Compound & Symmetry & Case & Method & Remark & Result \\
\hline
VMoB2 & Amm2 & - & r2SCAN meta-GGA & - & density 7.228 g/cm³; mean distance to the nearest neighbour 2.047 Å; lattice constant a 3.024 Å; lattice constant b 3.102 Å; lattice constant c 8.253 Å; mean distance from the Mo site to its 7 nearest neighbours 2.318 Å \\
intermetallic ScAu$_{2}$Al & Fm$\bar{3}$m, #225 & - & r2SCAN meta-GGA & - & absorption of a small sphere in water (400 to 700 nm) 23 μm²/μm³; absorption of a small sphere in water (700 to 1350 nm) 4.5 μm²/μm³ \\
amorphous SiO$_{2}$/largely crystalline HfO$_{2}$ with an oxide layer whose cations are 50% Ga and 50% Po & - & - & r2SCAN with HSE06's opening & a learned potential made the glass & calculated slab gap 4.015 eV \\
intermetallic Rh$_{7}$Sn$_{3}$ & C2/m, #12 & - & r2SCAN meta-GGA & - & electrons per atom (filled shells, Rh 4d) 8.4; band centre from the Fermi level (filled shells, Rh 4d) -2.50 eV; electrons per atom (filled shells, Sn 5s) 1.3; band centre from the Fermi level (filled shells, Sn 5s) -8.40 eV; electrons per atom (filled shells, Sn 5p) 2.5; band centre from the Fermi level (filled shells, Sn 5p) -4.31 eV \\
intermetallic Y$_{2}$Au$_{4}$Zn$_{3}$Al & P$\bar{4}$m2, #115 & - & r2SCAN meta-GGA & - & unscreened plasma energy of free electrons 5.02 eV; least unscreened plasma energy over polarisations 2.67 eV; lowest plasmon 10.96 eV; plasmonic quality −ε1/ε2 at 633 nm 1.2; sunlight absorbed by an opaque piece 29 %; daylight through a 10 nm film 42 % \\
defect chalcopyrite ZnGa2Te4 & I-4 & electrons & r2SCAN with spin–orbit coupling & - & highest power factor over relaxation time (with a coefficient of at least 100 microvolt per K, 300 K) 8.8 ×10¹⁰ W/(m K² s); highest power factor over relaxation time (with a coefficient of at least 100 microvolt per K, 600 K) 35 ×10¹⁰ W/(m K² s) \\
Ag2ZnSiS4 & Pc & S vacancy, site 2a at 0.82 0.34 0.72 & r2SCAN with HSE06 band edges & further charges may be stable & emission width at 300 K (electron capture at charge +2) 0.42 eV \\
half-Heusler GdPtBi & - & - & r2SCAN+rVV10 & - & log moment slope with log volume 0.03; hydrostatic bulk modulus 99.0 GPa \\
Ra2CuScO4 & P4/mmm & (110) surface & r2SCAN meta-GGA & may be polar & surface energy 1.80 J/m² \\
Mn$_{6}$GePo$_{4}$ & I4/mmm, #139 & - & r2SCAN+rVV10 & - & magnetic moment 0.00 μB per atom \\
Ba$_{3}$GeO & Imma, #74 & - & r2SCAN+rVV10 & - & volume 30.4 Å³ per atom \\
Cs$_{2}$Al$_{2}$Sb$_{2}$O$_{7}$ & P$\bar{3}$m1, #164 & - & r2SCAN meta-GGA & - & shear modulus 24.4 GPa; Young's modulus 62.1 GPa; Poisson ratio 0.27; density 4.41 g/cm³; hydrostatic bulk modulus 37.7 GPa; universal anisotropy index 2.5 \\